Simulation summary

compound, symmetry, method, volume of the conventional unit cell (Z = 2) [Å³]
GaMo2NbSc, "P4/nmm, #129", r2SCAN, 174.3